First-principles data

Q: What does SevenNet-l3i5 (machine-learned potential) give for CuNi [Cmmm, orthorhombic]?
A: The volume of the unit cell is 45.06 Å³ and the number of atoms in the cell is 4.

Q: What does r²SCAN+D3(BJ)-ATM give for LuSbO2 [C2/m, monoclinic]?
A: The cell volume V is 132.8 Å³ and the number of formula units Z is 2.

Q: What does HSE06 hybrid DFT give for GaBiF6 [R-3, rhombohedral]?
A: The cell volume V (hexagonal axes, Z = 3) is 392.7 Å³ and the volume per atom is 16.36 Å³.

Q: What does MS0 give for SnInAu [P4/nmm, tetragonal]?
A: The unit-cell volume is 134.1 Å³ and the number of formula units Z is 2.

Task: estimate the r2SCAN meta-GGA result for NpBa2O3N [Immm, orthorhombic].
Answer: cell volume 256.1 Å³, number of atoms in the cell 14 and volume per atom 18.29 Å³

Task: estimate the PET-OMat-S (machine-learned potential) result for ZnMgC2N4 [R-3m, rhombohedral].
Answer: unit-cell volume (hexagonal axes) 266.8 Å³, number of formula units Z 3 and volume per atom 11.12 Å³

Q: What does r2SCAN meta-GGA give for MoW19Si4 [Pmmm, orthorhombic]?
A: The unit cell volume (24 atoms) is 367.9 Å³ and the volume per atom is 15.33 Å³.

Task: estimate the r2SCAN meta-GGA result for VMgSiO4 [P4_122, tetragonal].
Answer: volume of the conventional unit cell (28 atoms) 269.9 Å³